First-principles data

Within r2SCAN, the scandium zinc silicide ScZnSi in Pnma, orthorhombic is found to have a minimum Zn–Si interatomic distance of 2.44 Å and a minimum Sc–Si interatomic distance of 2.80 Å.